Si: the Si(001) surface with 1 Al and 2 O added, structure 64e0a4
functional: PBEsol
energy difference ΔE with respect to the starting configuration: -2.27 eV